Within PBEsol+DMFT, the hafnium molybdenum zirconium selenide HfMoZr2Se8 in C2/m is found to have a Sommerfeld coefficient γ of 28.26 mJ/(mol K²).
the barium tantalum titanium oxide Ba3TaTi2O9 in P-3m1 was studied in PBEsol+DMFT, where its Sommerfeld coefficient γ equals 14.06 mJ/(mol K²).
Within PBEsol+DMFT, intermetallic HfNi3 in Pm-3m is found to have a Sommerfeld coefficient γ of 4.616 mJ/(mol K²).
intermetallic Hf3Ni in P4/mmm was studied in PBEsol+DMFT, where its Sommerfeld coefficient γ equals 8.588 mJ/(mol K²).
intermetallic Mn3Ni in I4/mmm (at 2 GPa) was studied in PBEsol+DMFT, where its Sommerfeld coefficient γ equals 27.492 mJ/(mol K²).
intermetallic Hf2NbMn3 in P4/mmm was studied in PBEsol+DMFT, where its Sommerfeld coefficient γ equals 24.780 mJ/(mol K²).
the zirconium titanium zinc silicide ZrTiZnSi in F222 was studied in PBEsol+DMFT, where its Sommerfeld coefficient γ equals 5.572 mJ/(mol K²).
Within PBEsol+DMFT, the zirconium niobium aluminum carbide Zr3NbAl2C2 in P3m1 is found to have a Sommerfeld coefficient γ of 6.880 mJ/(mol K²).
Within PBEsol+DMFT, D019 TiCo3(10-10) surface in P6_3/mmc (8.7 Å film) is found to have a Sommerfeld coefficient γ of 27.176 mJ/(mol K²).
Within PBEsol+DMFT, the vanadium aluminum nitride V2AlN in P6_3/mmc is found to have a Sommerfeld coefficient γ of 7.504 mJ/(mol K²).
The (001) surface of CoGa2Al6 in Immm (18.7 Å film) was studied in PBEsol+DMFT, where its Sommerfeld coefficient γ equals 8.028 mJ/(mol K²).
Within PBEsol+DMFT, InNbBr5 in Imma is found to have a Sommerfeld coefficient γ of 26.782 mJ/(mol K²).
intermetallic Nb3MoCo2 in Fmm2 was studied in PBEsol+DMFT, where its Sommerfeld coefficient γ equals 14.028 mJ/(mol K²).
intermetallic HfNi4Au in F-43m was studied in PBEsol+DMFT, where its Sommerfeld coefficient γ equals 13.764 mJ/(mol K²).
Within PBEsol+DMFT, intermetallic MgScNi in P4/mmm is found to have a Sommerfeld coefficient γ of 5.778 mJ/(mol K²).
the manganese oxide Mn6O in P-31m was studied in PBEsol+DMFT, where its Sommerfeld coefficient γ equals 37.639 mJ/(mol K²).